First-principles data

crystal, space group, theory, result
monoclinic Na2MgSnSe4, P2/c, r²SCAN+rVV10, unit cell volume 369.1 Å³; number of formula units Z 2
cubic Hg3Sb2, Pn-3m, PET-MAD-S 1.6 (machine-learned potential), volume of the unit cell 320.9 Å³; number of formula units Z 2
trigonal BaBAsO5, P3221, r²SCAN, volume of the unit cell 330.7 Å³; number of formula units Z 3
orthorhombic Sc2Cu4AlGa5, Cmmm, r²SCAN+SOC, unit cell volume 367.8 Å³; number of atoms in the cell 24; volume per atom 15.33 Å³
monoclinic Ag3In5, Cm, PET-MAD-S 1.6 (machine-learned potential), cell volume V (Z = 2) 354.1 Å³
monoclinic Ta3VO8, P2/m, CHGNet 0.3.0 (machine-learned potential), conventional cell volume 146.4 Å³; number of atoms in the cell 12
trigonal Nb2Ir3Ru3, P-3m1, r²SCAN, volume of the conventional unit cell 234.7 Å³; number of formula units Z 2
monoclinic NaAlTe2, C2/c, r²SCAN, unit cell volume (16 atoms) 501.4 Å³
monoclinic Zn3PbSSe2Te, Pm, PBE, unit cell volume (Z = 1) 221.0 Å³
Pd2Pt2Au3, C2/m, r²SCAN, cell volume V (14 atoms) 225.3 Å³
trigonal Cd3Zn3S5Se, P3m1, PBEsol, cell volume V (Z = 1) 269.0 Å³
monoclinic TlSbS2, Cm, r²SCAN+rVV10, cell volume (Z = 2) 203.9 Å³
ZnTe, -, SCAN, volume of the unit cell (Z = 4) 225.5 Å³
orthorhombic CsRbMgGeTe4, I222, r²SCAN+rVV10, volume of the unit cell 578.7 Å³; number of atoms in the cell 16; volume per atom 36.17 Å³
orthorhombic Ag3TiTe4, Cmmm, r²SCAN+rVV10, cell volume V 392.8 Å³; number of atoms in the cell 16
hexagonal Mn2Mo3O8, P63mc, PBEsol, cell volume V (26 atoms) 289.6 Å³